compound & space group & functional & magnetic moment per formula unit [μB] \\
\hline
Cu$_2$In$_2$TeS$_3$ & C2 & r2SCAN & 0.00 \\